| Crystal | Space group | Case | Theory | Remark | Result |
|---|---|---|---|---|---|
| Sc8LiMg3 | Cm | - | GGA-PBEsol | - | cell volume per atom 22.8 A^3/atom |
| Ga2TaSbO8 | Cmmm | - | r²SCAN | - | vibrational frequency with the highest IR intensity 381 cm^-1; I_IR of the strongest band 3641 km/mol; total infrared intensity 12098 km/mol; highest polar longitudinal optical phonon frequency 795 cm^-1 |
| cementite (iron carbide) | Pnma | - | r²SCAN | - | number of electrons in occupied 3d states per Fe atom 6.7; mean energy of the filled iron 3d states measured from the Fermi level -2.84 eV; number of electrons in occupied 2p states per C atom 3.5; mean energy of the filled carbon 2p states measured from the Fermi level -5.69 eV |
| Zn2GeSiN4 | I-4 | vacant Ge site (Va_Ge) | r²SCAN with HSE06 band edges | further charges may be stable | spectral width of the emission at T = 300 K (e⁻ capture, initial q = 0) 0.37 eV |